DFT results

SbSiSe3 (R-3) was studied in r²SCAN+rVV10 shifted to the HSE06 gap, where its n_∞ equals 3.47, its electronic contribution to the dielectric constant equals 12.0, its n(589 nm) equals 4.44, its long-wavelength refractive-index anisotropy equals 0.261, its birefringence value (Δn) at λ = 589 nm equals 1.116 and its E_onset (direct absorption, α = 1/μm) equals 1.39 eV.

Ga2AlAsTe3 (Cm) was studied in r²SCAN+rVV10 shifted to the HSE06 gap, where its n_∞ equals 3.09, its electronic contribution to the dielectric constant equals 9.53, its n(589 nm) equals 3.60, its long-wavelength refractive-index anisotropy equals 0.099, its birefringence value (Δn) at λ = 589 nm equals 0.443 and its E_onset (direct absorption, α = 1/μm) equals 1.48 eV.

Within r²SCAN+rVV10 shifted to the HSE06 gap, Li3RaSb2 (C2/m) is found to have a n_∞ of 3.10, an electronic contribution to the dielectric constant of 9.60, a n(589 nm) of 3.51, a long-wavelength refractive-index anisotropy of 0.302, a birefringence value (Δn) at λ = 589 nm of 0.342 and an E_onset (direct absorption, α = 1/μm) of 1.15 eV.

Within r²SCAN shifted to the HSE06 gap, NaCa2InF8 (Pmmm) is found to have a n_∞ of 1.47, an electronic contribution to the dielectric constant of 2.16, a n(589 nm) of 1.48, a long-wavelength refractive-index anisotropy of 0.016, a birefringence value (Δn) at λ = 589 nm of 0.016 and a V-number of 86.

C6H6FeN3O2S (P-1) was studied in r²SCAN+rVV10 shifted to the HSE06 gap, where its n_∞ equals 2.18, its electronic contribution to the dielectric constant equals 4.75, its n(589 nm) equals 2.43, its long-wavelength refractive-index anisotropy equals 0.600, its birefringence value (Δn) at λ = 589 nm equals 0.789 and its E_onset (direct absorption, α = 1/μm) equals 2.44 eV.

KAgScBr6 (C2) was studied in r²SCAN+rVV10 shifted to the HSE06 gap, where its n_∞ equals 2.14, its electronic contribution to the dielectric constant equals 4.56, its n(589 nm) equals 1.81, its long-wavelength refractive-index anisotropy equals 0.441, its birefringence value (Δn) at λ = 589 nm equals 0.488 and its E_onset (direct absorption, α = 1/μm) equals 1.24 eV.

Within r²SCAN shifted to the HSE06 gap, Cu3TaSe2S2 (Cmm2) is found to have a n_∞ of 2.55, an electronic contribution to the dielectric constant of 6.49, a n(589 nm) of 2.74, a long-wavelength refractive-index anisotropy of 0.048, a birefringence value (Δn) at λ = 589 nm of 0.061 and a V-number of 9.7.

RbBiZnO3 (P21/m) was studied in r²SCAN shifted to the HSE06 gap, where its n_∞ equals 1.94, its electronic contribution to the dielectric constant equals 3.75, its n(589 nm) equals 1.99, its long-wavelength refractive-index anisotropy equals 0.175, its birefringence value (Δn) at λ = 589 nm equals 0.198 and its V-number equals 22.

ordered Ge0.5Si0.5O2 (P3121) was studied in r²SCAN shifted to the HSE06 gap, where its n_∞ equals 1.59, its electronic contribution to the dielectric constant equals 2.54, its n(589 nm) equals 1.61, its long-wavelength refractive-index anisotropy equals 0.009, its birefringence value (Δn) at λ = 589 nm equals 0.010 and its V-number equals 71.

Within r²SCAN+U+rVV10 shifted to the HSE06 gap, Co3TeI7 (P1) is found to have a n_∞ of 2.75, an electronic contribution to the dielectric constant of 7.58, a n(589 nm) of 2.47, a long-wavelength refractive-index anisotropy of 0.590, a birefringence value (Δn) at λ = 589 nm of 0.243 and an E_onset (direct absorption, α = 1/μm) of 0.67 eV.

Within r²SCAN shifted to the HSE06 gap, Ra2EuNbO6 (Fm-3m) is found to have a n_∞ of 1.99, an electronic contribution to the dielectric constant of 3.95, a n(589 nm) of 2.02, a V-number of 37, an E_onset (direct absorption, α = 1/μm) of 3.64 eV and a calculated absorption onset relative to the band gap of 0.04 eV.

Li3Nb2VO6 (C2/m) was studied in r²SCAN+U shifted to the HSE06 gap, where its n_∞ equals 2.98, its electronic contribution to the dielectric constant equals 8.90, its n(589 nm) equals 3.62, its long-wavelength refractive-index anisotropy equals 1.575, its birefringence value (Δn) at λ = 589 nm equals 3.444 and its E_onset (direct absorption, α = 1/μm) equals 1.26 eV.

Mn3B7O13F boracite was studied in r²SCAN+U shifted to the HSE06 gap, where its n_∞ equals 1.65, its electronic contribution to the dielectric constant equals 2.72, its n(589 nm) equals 1.66, its long-wavelength refractive-index anisotropy equals 0.027, its birefringence value (Δn) at λ = 589 nm equals 0.028 and its V-number equals 75.

Within r²SCAN shifted to the HSE06 gap, ZrTiNi2Sn2 (Pm) is found to have a n_∞ of 4.60, an electronic contribution to the dielectric constant of 21.2, a n(589 nm) of 4.63, a long-wavelength refractive-index anisotropy of 0.011, a birefringence value (Δn) at λ = 589 nm of 0.201 and an E_onset (direct absorption, α = 1/μm) of 1.18 eV.

C24H34N4O6 (P-1) was studied in r²SCAN+rVV10 shifted to the HSE06 gap, where its n_∞ equals 1.70, its electronic contribution to the dielectric constant equals 2.90, its n(589 nm) equals 1.74, its long-wavelength refractive-index anisotropy equals 0.316, its birefringence value (Δn) at λ = 589 nm equals 0.359 and its V-number equals 28.

CaSn(PO4)2 (C2/c) was studied in r²SCAN shifted to the HSE06 gap, where its n_∞ equals 1.66, its electronic contribution to the dielectric constant equals 2.76, its n(589 nm) equals 1.68, its long-wavelength refractive-index anisotropy equals 0.041, its birefringence value (Δn) at λ = 589 nm equals 0.043 and its V-number equals 66.

Cs3H2I3 (P-1) was studied in r²SCAN+rVV10 shifted to the HSE06 gap, where its n_∞ equals 1.77, its electronic contribution to the dielectric constant equals 3.14, its n(589 nm) equals 1.81, its long-wavelength refractive-index anisotropy equals 0.032, its birefringence value (Δn) at λ = 589 nm equals 0.035 and its V-number equals 26.

Within r²SCAN+U shifted to the HSE06 gap, Cs2CoSiO4 (Cmc21) is found to have a n_∞ of 1.71, an electronic contribution to the dielectric constant of 2.93, a n(589 nm) of 1.74, a long-wavelength refractive-index anisotropy of 0.010, a birefringence value (Δn) at λ = 589 nm of 0.012 and a V-number of 44.

ordered In2.5Ga0.5F4 (I-4) was studied in r²SCAN shifted to the HSE06 gap, where its n_∞ equals 2.11, its electronic contribution to the dielectric constant equals 4.44, its n(589 nm) equals 2.30, its long-wavelength refractive-index anisotropy equals 0.006, its birefringence value (Δn) at λ = 589 nm equals 0.013 and its V-number equals 6.9.

Within r²SCAN+rVV10 shifted to the HSE06 gap, C10H18CaCl2N2O4 (P21/c) is found to have a n_∞ of 1.62, an electronic contribution to the dielectric constant of 2.63, a n(589 nm) of 1.64, a long-wavelength refractive-index anisotropy of 0.063, a birefringence value (Δn) at λ = 589 nm of 0.067 and a V-number of 59.

Within r²SCAN shifted to the HSE06 gap, RbSrNbO4 (P21/m) is found to have a n_∞ of 1.70, an electronic contribution to the dielectric constant of 2.90, a n(589 nm) of 1.73, a long-wavelength refractive-index anisotropy of 0.081, a birefringence value (Δn) at λ = 589 nm of 0.087 and a V-number of 40.

Within r²SCAN shifted to the HSE06 gap, Ag2CuP2O7 (C2/c) is found to have a n_∞ of 1.78, an electronic contribution to the dielectric constant of 3.18, a n(589 nm) of 1.84, a long-wavelength refractive-index anisotropy of 0.032, a birefringence value (Δn) at λ = 589 nm of 0.040 and a V-number of 16.

Within r²SCAN+rVV10 shifted to the HSE06 gap, Rb2LiAmCl6 (Fm-3m) is found to have a n_∞ of 1.65, an electronic contribution to the dielectric constant of 2.74, a n(589 nm) of 1.68, a V-number of 37, an E_onset (direct absorption, α = 1/μm) of 3.10 eV and a calculated absorption onset relative to the band gap of 0.12 eV.

Within r²SCAN+U shifted to the HSE06 gap, KNiAsO4 (R-3) is found to have a n_∞ of 1.70, an electronic contribution to the dielectric constant of 2.89, a n(589 nm) of 1.73, a long-wavelength refractive-index anisotropy of 0.014, a birefringence value (Δn) at λ = 589 nm of 0.016 and a V-number of 42.

Within r²SCAN shifted to the HSE06 gap, CaYAuSe3 (Cmcm) is found to have a n_∞ of 2.78, an electronic contribution to the dielectric constant of 7.74, a n(589 nm) of 3.17, a long-wavelength refractive-index anisotropy of 0.029, a birefringence value (Δn) at λ = 589 nm of 0.044 and an E_onset (direct absorption, α = 1/μm) of 2.10 eV.

Within r²SCAN+rVV10 shifted to the HSE06 gap, Bi2Ge3Te6 (R-3m) is found to have a n_∞ of 6.07, an electronic contribution to the dielectric constant of 36.8, a n(589 nm) of 5.59, a long-wavelength refractive-index anisotropy of 0.230, a birefringence value (Δn) at λ = 589 nm of 0.361 and an E_onset (direct absorption, α = 1/μm) of 0.98 eV.

Mg30NiCrO32 (P4/mmm) was studied in r²SCAN+U shifted to the HSE06 gap, where its n_∞ equals 1.70, its electronic contribution to the dielectric constant equals 2.89, its n(589 nm) equals 1.72, its long-wavelength refractive-index anisotropy equals 0.001, its birefringence value (Δn) at λ = 589 nm equals 0.002 and its E_onset (direct absorption, α = 1/μm) equals 6.03 eV.

Within r²SCAN+rVV10 shifted to the HSE06 gap, SrHI2 (C2/m) is found to have a n_∞ of 1.87, an electronic contribution to the dielectric constant of 3.48, a n(589 nm) of 1.91, a long-wavelength refractive-index anisotropy of 0.044, a birefringence value (Δn) at λ = 589 nm of 0.049 and a V-number of 26.

Within r²SCAN+rVV10 shifted to the HSE06 gap, Cs4YNp3S8 (R-3m) is found to have a n_∞ of 2.37, an electronic contribution to the dielectric constant of 5.61, a n(589 nm) of 2.51, a long-wavelength refractive-index anisotropy of 0.321, a birefringence value (Δn) at λ = 589 nm of 0.361 and an E_onset (direct absorption, α = 1/μm) of 1.38 eV.

NaBiMgBr6 (P-31c) was studied in r²SCAN shifted to the HSE06 gap + spin-orbit coupling, where its n_∞ equals 2.07, its electronic contribution to the dielectric constant equals 4.29, its n(589 nm) equals 2.20, its long-wavelength refractive-index anisotropy equals 0.066, its birefringence value (Δn) at λ = 589 nm equals 0.083 and its V-number equals 9.8.

K2Ag2PuS4 (C2/m) was studied in r²SCAN shifted to the HSE06 gap, where its n_∞ equals 2.51, its electronic contribution to the dielectric constant equals 6.30, its n(589 nm) equals 2.15, its long-wavelength refractive-index anisotropy equals 0.445, its birefringence value (Δn) at λ = 589 nm equals 0.481 and its E_onset (direct absorption, α = 1/μm) equals 1.45 eV.

CsK2AgBr4 (Cmcm) was studied in r²SCAN+rVV10 shifted to the HSE06 gap, where its n_∞ equals 1.70, its electronic contribution to the dielectric constant equals 2.88, its n(589 nm) equals 1.73, its long-wavelength refractive-index anisotropy equals 0.022, its birefringence value (Δn) at λ = 589 nm equals 0.026 and its V-number equals 31.